Computed values

Ti$_{2}$Pt$_{2}$SnSi (Pm) by r²SCAN -> energy separation ΔE to the next valence band 0.00 eV
Cs$_{4}$SnO$_{4}$ (P2$_{1}$/c) by r²SCAN+rVV10 -> energy separation ΔE to the next valence band 0.00 eV
C$_{8}$H$_{8}$S$_{4}$ (P2$_{1}$/c) by r²SCAN+rVV10 -> energy separation ΔE to the next valence band 0.00 eV
NaCaF3 (Pnma) by r²SCAN -> energy separation ΔE to the next valence band 0.00 eV
Cs$_{2}$Hg$_{6}$S$_{7}$ (P4$_{2}$nm) by r²SCAN+rVV10 -> energy separation ΔE to the next valence band 0.00 eV
Y$_{2}$Te$_{3}$ (R$\bar{3}$) by r²SCAN+rVV10 -> energy separation ΔE to the next valence band 0.00 eV
C38H28N2O8 (P-1) by r²SCAN+rVV10 -> energy separation ΔE to the next valence band 0.00 eV
anti-Ruddlesden–Popper Ca4As2O (I4/mmm) by r²SCAN -> energy separation ΔE to the next valence band 0.00 eV
HoAl$_{3}$C$_{3}$ (P6$_{3}$/mmc) by r²SCAN -> energy separation ΔE to the next valence band 0.21 eV
K$_{3}$Zn$_{2}$Cl$_{2}$F$_{5}$ (I4/mmm) by r²SCAN -> energy separation ΔE to the next valence band 0.29 eV
NaHg2TcO4 (I-4m2) by r²SCAN+rVV10 -> energy separation ΔE to the next valence band 2.36 eV
C$_{4}$H$_{5}$N$_{3}$O$_{2}$ (P2$_{1}$/c) by r²SCAN+rVV10 -> energy separation ΔE to the next valence band 0.00 eV